First-principles data

CoFe(PO4)2 (P1)
functional: r2SCAN+U
distance to the convex hull: 68 meV atom⁻¹
calculated density: 3.59 g cm⁻³

C6H8Cu2I2N2 (P-1)
functional: r2SCAN+rVV10
distance to the convex hull: 194 meV atom⁻¹
cohesive energy: 4.39 eV per atom
calculated density: 3.27 g cm⁻³
formation energy E_f calculated with spin–orbit coupling (SOC): -0.102 eV per atom

Tl4Y3NpTe8 (R-3m)
functional: r2SCAN+rVV10
distance to the convex hull: 2 meV atom⁻¹
cohesive energy: 4.15 eV per atom
calculated density: 7.04 g cm⁻³
formation energy E_f calculated with spin–orbit coupling (SOC): -1.114 eV per atom

Hg3Te2Br2 (I213)
functional: r2SCAN+rVV10
distance to the convex hull: 0.0 meV atom⁻¹
cohesive energy: 1.87 eV per atom
calculated density: 7.70 g cm⁻³
formation energy E_f calculated with spin–orbit coupling (SOC): -0.407 eV per atom
experiment: density 7.59 g/cm³ (cubic, calculated from X-ray cell)

Na2Ca3I8 (C2/m)
functional: r2SCAN+rVV10
distance to the convex hull: 27 meV atom⁻¹
cohesive energy: 3.29 eV per atom
calculated density: 3.86 g cm⁻³
formation energy E_f calculated with spin–orbit coupling (SOC): -1.688 eV per atom

BaEuI4 (C2/c)
functional: r2SCAN+rVV10
distance to the convex hull: 37 meV atom⁻¹
cohesive energy: 3.68 eV per atom
calculated density: 4.89 g cm⁻³
formation energy E_f calculated with spin–orbit coupling (SOC): -1.919 eV per atom

InVF4 (C2/c)
functional: r2SCAN+U
distance to the convex hull: 0.0 meV atom⁻¹
calculated density: 4.53 g cm⁻³

Rb3PuF6 (C2)
functional: r2SCAN+U
distance to the convex hull: 37 meV atom⁻¹
calculated density: 4.64 g cm⁻³

K4LaPu3O12 (C2/m)
functional: r2SCAN+U
distance to the convex hull: 44 meV atom⁻¹
calculated density: 6.29 g cm⁻³

Ca6Ga2Ge (Immm)
functional: r²SCAN
distance to the convex hull: 94 meV atom⁻¹
cohesive energy: 2.87 eV per atom
calculated density: 2.80 g cm⁻³

Rb4ThMo4O16 (C2/c)
functional: r²SCAN
distance to the convex hull: 0.0 meV atom⁻¹
cohesive energy: 5.57 eV per atom
calculated density: 4.50 g cm⁻³
formation energy E_f calculated with spin–orbit coupling (SOC): -2.491 eV per atom
experiment: Rb4ThMo4O16 (triclinic): density 4.53 g/cm³ (single crystal)

PbPa2O7 (R-3m)
functional: r²SCAN
distance to the convex hull: 72 meV atom⁻¹
cohesive energy: 6.46 eV per atom
calculated density: 9.74 g cm⁻³
formation energy E_f calculated with spin–orbit coupling (SOC): -2.905 eV per atom

CdSiAsP (I212121)
functional: r²SCAN
distance to the convex hull: 6 meV atom⁻¹
cohesive energy: 3.24 eV per atom
calculated density: 4.54 g cm⁻³

C16H24O6 (P-1)
functional: r2SCAN+rVV10
distance to the convex hull: 135 meV atom⁻¹
cohesive energy: 4.64 eV per atom
calculated density: 1.39 g cm⁻³

La2YCuTe5 (Cmc21)
functional: r2SCAN+rVV10
distance to the convex hull: 11 meV atom⁻¹
cohesive energy: 4.80 eV per atom
calculated density: 6.55 g cm⁻³
formation energy E_f calculated with spin–orbit coupling (SOC): -1.522 eV per atom

C16H15N3O (P-1)
functional: r2SCAN+rVV10
distance to the convex hull: 170 meV atom⁻¹
cohesive energy: 5.10 eV per atom
calculated density: 1.36 g cm⁻³

CaHPO4·2H2O (Cc)
functional: r2SCAN+rVV10
distance to the convex hull: 0.0 meV atom⁻¹
cohesive energy: 4.57 eV per atom
calculated density: 2.40 g cm⁻³
experiment: density 2.32 g/cm³ (brushite)

Be(NH3)2F2 (P21/c)
functional: r2SCAN+rVV10
distance to the convex hull: 0.0 meV atom⁻¹
cohesive energy: 3.94 eV per atom
calculated density: 1.66 g cm⁻³

Li2TaNbS4 (P-6m2)
functional: r²SCAN
distance to the convex hull: 0.0 meV atom⁻¹
cohesive energy: 5.15 eV per atom
calculated density: 5.48 g cm⁻³
formation energy E_f calculated with spin–orbit coupling (SOC): -1.472 eV per atom

Na2U2O5F2 (I4/mmm)
functional: r2SCAN+U
distance to the convex hull: 64 meV atom⁻¹
calculated density: 5.77 g cm⁻³

AcTaS4 (I41/amd)
functional: r2SCAN+rVV10
distance to the convex hull: 44 meV atom⁻¹
cohesive energy: 5.74 eV per atom
calculated density: 4.99 g cm⁻³
formation energy E_f calculated with spin–orbit coupling (SOC): -1.659 eV per atom

RbLiPdCl6 (P312)
functional: r2SCAN+rVV10
distance to the convex hull: 77 meV atom⁻¹
cohesive energy: 2.97 eV per atom
calculated density: 2.76 g cm⁻³

C14H30N4O10 (P-1)
functional: r2SCAN+rVV10
distance to the convex hull: 99 meV atom⁻¹
cohesive energy: 4.44 eV per atom
calculated density: 1.39 g cm⁻³

KPbBr3 (potassium lead tribromide) (Cmcm)
functional: r2SCAN+rVV10
distance to the convex hull: 10 meV atom⁻¹
cohesive energy: 3.13 eV per atom
calculated density: 4.76 g cm⁻³
formation energy E_f calculated with spin–orbit coupling (SOC): -1.375 eV per atom